Calculations on Mg3Al2Si3O12 (space group Ia-3d) with DFT (r2SCAN) yield an energy of formation of -3.12 eV/atom. As measured, Mg3Al2Si3O12 (Ia-3d) has a formation enthalpy of -6286.5 kJ/mol, or -3.2578 eV/atom (pyrope, 298 K, assessed for consistency with phase equilibria).
With LAK, we obtain for PdTe2 (space group #164) an energy of formation of -0.23 eV/atom. Experiment gives PdTe2 (P-3m1) a formation enthalpy of -75.75 kJ/mol (298.15 K, solution calorimetry).
Calculations on zircon-type VLaO4 with DFT-PBEsol yield an energy of formation of -3.11 eV/atom.
Calculations on TaTiSi (space group #189) with DFT (r2SCAN) yield an energy of formation of -0.66 eV/atom.
Calculations on PtBa4TeI2 (space group #10) with MACE-MPA-0 (machine-learned potential) yield an energy of formation of -1.41 eV/atom.
Calculations on La2YHf (space group Pmmm) with MS0 yield an energy of formation of 0.17 eV/atom.
With r2SCAN+rVV10, we obtain for a chemically disordered alloy of Cd0.5Zn0.5SnAs2 (space group #122) an energy of formation of -0.21 eV/atom.
Calculations on CuPt3Si6 (space group #166) with vdW-DF-C09 (remark: doubtful: it includes the strain energy of another functional's geometry) yield an energy of formation of -0.32 eV/atom.
With DFT (LDA), we obtain for InScO3 (space group #161) (remark: doubtful: it includes the strain energy of another functional's geometry) an energy of formation of -2.86 eV/atom.
Calculations on CuNb5 (space group #65) with DFT-PBEsol yield an energy of formation of 0.06 eV/atom.
With DFT (r2SCAN), we obtain for V2CuSe4 (space group #6) an energy of formation of -0.78 eV/atom.
Calculations on Np2AcRb3Te6 (space group #12) with r2SCAN+rVV10 yield an energy of formation of -1.54 eV/atom.
With DFT (r2SCAN), we obtain for CuV2Ti (space group #129) an energy of formation of -0.06 eV/atom.
Calculations on Ga6P2As3Sb (space group #115) with hybrid DFT (HSE06) yield an energy of formation of -0.42 eV/atom.
With DFT (r2SCAN), we obtain for CaCu5-type Fe5Y (space group #191) an energy of formation of 0.01 eV/atom.
With RPBE, we obtain for Fe3Si (space group Fm-3m) an energy of formation of -0.28 eV/atom. Measurements on it find a formation enthalpy of -93.8 kJ/mol (298 K).